DFT results

crystal, symmetry, case, functional, lowest optical-branch frequency at the BZ center (negative for an imaginary mode) [cm⁻¹]
PbMgSnS₃, Imm2, -, MACE-MPA-0 (machine-learned potential), -89.71
AgBiF₄, I4₁/amd, (001) in-plane biaxial strain of +0.8%, HSE, -56.62
Ni3Si, Pm-3m, +4.5% shear strain between [110] and [001], r²SCAN, 200.5
CsAuMgTe₂, Cmme, (010) in-plane biaxial strain of -1.5%, HSE, 15.72
B₄PAs₂Sb, R3m, -, r²SCAN, 94.46
Cr3Ga, Fm-3m, -, GGA-PBEsol, 177.7
ZrNbRe2, P4/mmm, +2.25% shear strain between [100] and [001], PET-OMAD-S (machine-learned potential), 121.3
SnTeS₄, C2/m, -, PET-OMAD-S+D3(BJ) (machine-learned potential), 65.42